Simulation summary

According to r2SCAN, tetragonal Y₂Ag₃AuAl₄ (P4̄m2) has an energy above the convex hull of 66 meV atom⁻¹, an atomisation energy per atom of 3.90 eV atom⁻¹, a density of states at the Fermi level of 0.46 per eV per atom, an unrenormalized Sommerfeld coefficient γ_0 of 10.7 mJ/(mol K²), a volumetric mass density of 6.79 g/cm3 and a heat of formation with spin-orbit effects included of -0.450 eV atom⁻¹.
At the r2SCAN level, tetragonal LaPt₂SnSi (P4/nmm) shows an energy above the convex hull of 0.0 meV atom⁻¹, an atomisation energy per atom of 5.74 eV atom⁻¹, a density of states at the Fermi level of 0.54 per eV per atom, an unrenormalized Sommerfeld coefficient γ_0 of 6.35 mJ/(mol K²), a volumetric mass density of 11.05 g/cm3 and a heat of formation with spin-orbit effects included of -1.075 eV atom⁻¹.
According to r2SCAN, HfPd9Ag2 (P4/mmm) has an energy above the convex hull of 28 meV atom⁻¹, an atomisation energy per atom of 4.41 eV atom⁻¹, a density of states at the Fermi level of 0.73 per eV per atom, an unrenormalized Sommerfeld coefficient γ_0 of 20.8 mJ/(mol K²), a volumetric mass density of 11.99 g/cm3 and a heat of formation with spin-orbit effects included of -0.330 eV atom⁻¹.
At the r2SCAN level, orthorhombic V₂Co₃Ir₃ (Pmmm) shows an energy above the convex hull of 81 meV atom⁻¹, an atomisation energy per atom of 5.90 eV atom⁻¹, a density of states at the Fermi level of 0.47 per eV per atom, an unrenormalized Sommerfeld coefficient γ_0 of 8.80 mJ/(mol K²), a volumetric mass density of 14.19 g/cm3 and a heat of formation with spin-orbit effects included of -0.288 eV atom⁻¹.
At the r2SCAN level, rhombohedral Ag₄BiP₁₀ (R3m) shows an energy above the convex hull of 33 meV atom⁻¹, an atomisation energy per atom of 3.19 eV atom⁻¹, a density of states at the Fermi level of 0.17 per eV per atom, an unrenormalized Sommerfeld coefficient γ_0 of 5.9 mJ/(mol K²), a volumetric mass density of 5.03 g/cm3 and a heat of formation with spin-orbit effects included of -0.011 eV atom⁻¹.
At the r2SCAN level, hexagonal TiPt₃ (P6₃/mmc) shows an energy above the convex hull of 14 meV atom⁻¹, an atomisation energy per atom of 6.34 eV atom⁻¹, a density of states at the Fermi level of 0.24 per eV per atom, an unrenormalized Sommerfeld coefficient γ_0 of 2.24 mJ/(mol K²), a volumetric mass density of 17.44 g/cm3 and a heat of formation with spin-orbit effects included of -0.886 eV atom⁻¹.
At the r2SCAN level, hexagonal Pd₂BiSb (P6̄m2) shows an energy above the convex hull of 12 meV atom⁻¹, an atomisation energy per atom of 3.61 eV atom⁻¹, a density of states at the Fermi level of 0.44 per eV per atom, an unrenormalized Sommerfeld coefficient γ_0 of 4.12 mJ/(mol K²), a volumetric mass density of 10.42 g/cm3 and a heat of formation with spin-orbit effects included of -0.324 eV atom⁻¹.
At the r2SCAN level, tetragonal ScCoRhSi₂ (I4̄m2) shows an energy above the convex hull of 23 meV atom⁻¹, an atomisation energy per atom of 5.59 eV atom⁻¹, a density of states at the Fermi level of 0.45 per eV per atom, an unrenormalized Sommerfeld coefficient γ_0 of 5.35 mJ/(mol K²) and a volumetric mass density of 6.04 g/cm3.
At the r2SCAN level, hexagonal Nb₂V₃Fe (P6₃/mmc) shows an energy above the convex hull of 0.0 meV atom⁻¹, an atomisation energy per atom of 5.33 eV atom⁻¹, a density of states at the Fermi level of 0.74 per eV per atom, an unrenormalized Sommerfeld coefficient γ_0 of 10.50 mJ/(mol K²) and a volumetric mass density of 7.46 g/cm3.
At the r2SCAN level, tetragonal SrNiZnGe₂ (I4̄m2) shows an energy above the convex hull of 36 meV atom⁻¹, an atomisation energy per atom of 3.58 eV atom⁻¹, a density of states at the Fermi level of 0.39 per eV per atom, an unrenormalized Sommerfeld coefficient γ_0 of 4.65 mJ/(mol K²) and a volumetric mass density of 6.39 g/cm3.
At the r2SCAN level, cubic Pd₃AgSe (Pa3̄) shows an energy above the convex hull of 4 meV atom⁻¹, an atomisation energy per atom of 3.73 eV atom⁻¹, a density of states at the Fermi level of 0.28 per eV per atom, an unrenormalized Sommerfeld coefficient γ_0 of 3.25 mJ/(mol K²) and a volumetric mass density of 10.22 g/cm3.
At the r2SCAN level, Y4PdZn3 (P4/mmm) shows an energy above the convex hull of 3 meV atom⁻¹, an atomisation energy per atom of 3.64 eV atom⁻¹, a density of states at the Fermi level of 0.74 per eV per atom, an unrenormalized Sommerfeld coefficient γ_0 of 13.92 mJ/(mol K²) and a volumetric mass density of 6.13 g/cm3.
According to r2SCAN, rhombohedral Sc₃CrFe₈ (R3m) has an energy above the convex hull of 39 meV atom⁻¹, an atomisation energy per atom of 4.49 eV atom⁻¹, a density of states at the Fermi level of 0.79 per eV per atom, an unrenormalized Sommerfeld coefficient γ_0 of 22.2 mJ/(mol K²) and a volumetric mass density of 6.15 g/cm3.
At the r2SCAN level, tetragonal Y₆MgIn (P4/mmm) shows an energy above the convex hull of 61 meV atom⁻¹, an atomisation energy per atom of 3.76 eV atom⁻¹, a density of states at the Fermi level of 0.92 per eV per atom, an unrenormalized Sommerfeld coefficient γ_0 of 17.44 mJ/(mol K²) and a volumetric mass density of 4.67 g/cm3.
At the r2SCAN level, orthorhombic TiRh (Cmcm) shows an energy above the convex hull of 0.0 meV atom⁻¹, an atomisation energy per atom of 5.88 eV atom⁻¹, a density of states at the Fermi level of 0.49 per eV per atom, an unrenormalized Sommerfeld coefficient γ_0 of 2.32 mJ/(mol K²) and a volumetric mass density of 8.30 g/cm3. As measured, TiRh (phase not stated) has a Sommerfeld coefficient of 4.92 mJ/(mol K²) (low-temperature specific heat) and a density of 8.31 g/cm³.
According to r2SCAN, orthorhombic CaLaRhAu (Amm2) has an energy above the convex hull of 54 meV atom⁻¹, an atomisation energy per atom of 4.50 eV atom⁻¹, a density of states at the Fermi level of 0.53 per eV per atom, an unrenormalized Sommerfeld coefficient γ_0 of 5.00 mJ/(mol K²), a volumetric mass density of 8.13 g/cm3 and a heat of formation with spin-orbit effects included of -0.785 eV atom⁻¹.
At the r2SCAN level, rhombohedral Zn₆Ga₁₂Al (R3̄) shows an energy above the convex hull of 81 meV atom⁻¹, an atomisation energy per atom of 2.37 eV atom⁻¹, a density of states at the Fermi level of 0.32 per eV per atom, an unrenormalized Sommerfeld coefficient γ_0 of 14.1 mJ/(mol K²) and a volumetric mass density of 6.23 g/cm3.
At the r2SCAN level, orthorhombic Mg₂RhIrO₈ (Cmmm) shows an energy above the convex hull of 100 meV atom⁻¹, an atomisation energy per atom of 4.62 eV atom⁻¹, a density of states at the Fermi level of 0.06 per eV per atom, an unrenormalized Sommerfeld coefficient γ_0 of 1.8 mJ/(mol K²), a volumetric mass density of 6.05 g/cm3 and a heat of formation with spin-orbit effects included of -1.402 eV atom⁻¹.
At the r2SCAN level, rhombohedral Pt₃CuB (R3̄m) shows an energy above the convex hull of 14 meV atom⁻¹, an atomisation energy per atom of 5.66 eV atom⁻¹, a density of states at the Fermi level of 0.48 per eV per atom, an unrenormalized Sommerfeld coefficient γ_0 of 5.65 mJ/(mol K²), a volumetric mass density of 15.84 g/cm3 and a heat of formation with spin-orbit effects included of -0.207 eV atom⁻¹.
At the r2SCAN level, monoclinic Ca₃Ag₃Ga (C2/m) shows an energy above the convex hull of 40 meV atom⁻¹, an atomisation energy per atom of 2.86 eV atom⁻¹, a density of states at the Fermi level of 0.60 per eV per atom, an unrenormalized Sommerfeld coefficient γ_0 of 9.94 mJ/(mol K²) and a volumetric mass density of 4.85 g/cm3.
According to r2SCAN, cubic Co₂CrGa (Fm3̄m) has an energy above the convex hull of 35 meV atom⁻¹, an atomisation energy per atom of 4.00 eV atom⁻¹, a density of states at the Fermi level of 0.50 per eV per atom, an unrenormalized Sommerfeld coefficient γ_0 of 4.76 mJ/(mol K²) and a volumetric mass density of 8.71 g/cm3.
At the r2SCAN level, tetragonal Ba₂PdZn₄Ge₃ (P4̄m2) shows an energy above the convex hull of 48 meV atom⁻¹, an atomisation energy per atom of 3.05 eV atom⁻¹, a density of states at the Fermi level of 0.26 per eV per atom, an unrenormalized Sommerfeld coefficient γ_0 of 6.0 mJ/(mol K²) and a volumetric mass density of 6.72 g/cm3.
According to r2SCAN, Ti2VC3 (Immm) has an energy above the convex hull of 22 meV atom⁻¹, an atomisation energy per atom of 6.98 eV atom⁻¹, a density of states at the Fermi level of 0.34 per eV per atom, an unrenormalized Sommerfeld coefficient γ_0 of 4.74 mJ/(mol K²) and a volumetric mass density of 5.22 g/cm3.
According to r2SCAN, orthorhombic Sc₆RuPt₅ (Cmmm) has an energy above the convex hull of 20 meV atom⁻¹, an atomisation energy per atom of 6.11 eV atom⁻¹, a density of states at the Fermi level of 0.54 per eV per atom, an unrenormalized Sommerfeld coefficient γ_0 of 15.1 mJ/(mol K²), a volumetric mass density of 10.69 g/cm3 and a heat of formation with spin-orbit effects included of -1.186 eV atom⁻¹.
At the r2SCAN level, orthorhombic ZrTi₅Ni₆ (Cmmm) shows an energy above the convex hull of 61 meV atom⁻¹, an atomisation energy per atom of 5.10 eV atom⁻¹, a density of states at the Fermi level of 0.72 per eV per atom, an unrenormalized Sommerfeld coefficient γ_0 of 20.3 mJ/(mol K²) and a volumetric mass density of 6.78 g/cm3.
At the r2SCAN level, Sr3Ga11 (Immm) shows an energy above the convex hull of 94 meV atom⁻¹, an atomisation energy per atom of 3.01 eV atom⁻¹, a density of states at the Fermi level of 0.33 per eV per atom, an unrenormalized Sommerfeld coefficient γ_0 of 11.1 mJ/(mol K²) and a volumetric mass density of 5.75 g/cm3.
According to r2SCAN, Y2Mg15Zn2 (R-3m) has an energy above the convex hull of 94 meV atom⁻¹, an atomisation energy per atom of 1.95 eV atom⁻¹, a density of states at the Fermi level of 0.38 per eV per atom, an unrenormalized Sommerfeld coefficient γ_0 of 17.1 mJ/(mol K²) and a volumetric mass density of 2.57 g/cm3.
According to r2SCAN, La2Ni2Al (C2/c) has an energy above the convex hull of 15 meV atom⁻¹, an atomisation energy per atom of 4.56 eV atom⁻¹, a density of states at the Fermi level of 0.70 per eV per atom, an unrenormalized Sommerfeld coefficient γ_0 of 8.20 mJ/(mol K²) and a volumetric mass density of 6.73 g/cm3.
According to r2SCAN, tetragonal Sr₂Pd₄GaSi₃ (P4̄m2) has an energy above the convex hull of 20 meV atom⁻¹, an atomisation energy per atom of 4.43 eV atom⁻¹, a density of states at the Fermi level of 0.49 per eV per atom, an unrenormalized Sommerfeld coefficient γ_0 of 11.5 mJ/(mol K²) and a volumetric mass density of 6.67 g/cm3.
According to r2SCAN, monoclinic Sc₆As₂P₃Se (C2/m) has an energy above the convex hull of 3 meV atom⁻¹, an atomisation energy per atom of 5.28 eV atom⁻¹, a density of states at the Fermi level of 0.18 per eV per atom, an unrenormalized Sommerfeld coefficient γ_0 of 5.0 mJ/(mol K²) and a volumetric mass density of 4.18 g/cm3.
At the r2SCAN level, FeCoRuAl (F-43m) shows an energy above the convex hull of 103 meV atom⁻¹, an atomisation energy per atom of 5.18 eV atom⁻¹, a density of states at the Fermi level of 0.58 per eV per atom, an unrenormalized Sommerfeld coefficient γ_0 of 5.44 mJ/(mol K²) and a volumetric mass density of 8.13 g/cm3.
At the r2SCAN level, rhombohedral Y₂MgCu₉ (R3̄m) shows an energy above the convex hull of 92 meV atom⁻¹, an atomisation energy per atom of 3.87 eV atom⁻¹, a density of states at the Fermi level of 0.48 per eV per atom, an unrenormalized Sommerfeld coefficient γ_0 of 13.6 mJ/(mol K²) and a volumetric mass density of 7.11 g/cm3.